ZrHfO4 in P-4m2, vacant Hf site, in the growth that favours it most by r2SCAN with HSE06 band edges -> ΔE_f(q = -4) with the Fermi energy at the VBM 12.79 eV
rhombohedral MgGe2P2Cl2 in R-3m by HSE06 -> calculated band-gap energy 1.82 eV
orthorhombic CuBa2Tl2O6 in Cmce by r2SCAN -> elastic tensor component C11 138 GPa, elastic tensor component C12 58.7 GPa, elastic tensor component C13 44.8 GPa, elastic tensor component C22 127 GPa, elastic tensor component C23 51.6 GPa, elastic tensor component C33 125 GPa
Mg3PdAu12 in P4/mmm by r2SCAN -> bulk modulus 134 GPa
Gd2O3 in P63mc, face: (0 0 1) by r2SCAN+rVV10, with faces that a learned potential relaxed and DFT didn't -> nanoparticle formation energy ΔE_f at a size of 5 nm, using slab models relaxed only with a machine-learned interatomic potential -3.572 eV atom⁻¹
vacancy-ordered double perovskite Cs2TcCl6 in Fm-3m by r2SCAN+rVV10 -> vibrational free energy at 50 K 27 meV atom⁻¹, vibrational free energy at 100 K 21 meV atom⁻¹, vibrational free energy at 200 K -4 meV atom⁻¹, vibrational free energy at 298 K -39 meV atom⁻¹, vibrational free energy at 600 K -191 meV atom⁻¹, vibrational free energy at 1000 K -452 meV atom⁻¹
SrIn in Pm-3m by r2SCAN -> bulk modulus 31 GPa
Ti3TaMo8 in Immm by r2SCAN -> ε_2^inter(0.5 eV) 54, ε_2^inter(0.75 eV) 45, ε_2^inter(1 eV) 34, ε_2^inter(1.25 eV) 38, ε_2^inter(1.5 eV) 37, ε_2^inter(2 eV) 29
triclinic BaS2O7 in P-1, H interstitial, in the growth that favours it most by r2SCAN with HSE06 band edges -> defect formation energy at mid-gap 0.59 eV
tetragonal HgPt2Mg3 in P4/mmm by r2SCAN -> reflectivity (450 nm) 67 %, reflectivity (550 nm) 74 %, reflectivity (633 nm) 76 %, reflectivity (650 nm) 77 %
rhombohedral Sb2SiTe4 in R-3m by r2SCAN+rVV10 -> formation enthalpy -0.02 eV atom⁻¹
MnTcCl6 in C2 by r2SCAN+U+rVV10 -> mean Bader charge on manganese atoms 1.46 e, mean Bader charge on technetium atoms 1.72 e, mean Bader charge on chlorine atoms -0.53 e
Ca2Zr3O8 in C2/m by r2SCAN -> one-dimensional rms displacement of Ca atoms at 0 K 0.048 angstrom, one-dimensional rms displacement of Zr atoms at 0 K 0.035 angstrom, one-dimensional rms displacement of O atoms at 0 K 0.055 angstrom
triclinic Cu3Mo2O10H2 in P-1 by r2SCAN+U -> total magnetic moment per atom 0.18 Bohr magnetons per atom
CsTbS2 in P63/mmc by HISS -> total magnetic moment per atom 1.50 Bohr magnetons per atom
BaCo2P2 in I4/mmm by r2SCAN -> reflectivity (450 nm) 34 %, reflectivity (550 nm) 37 %, reflectivity (633 nm) 40 %, reflectivity (650 nm) 41 %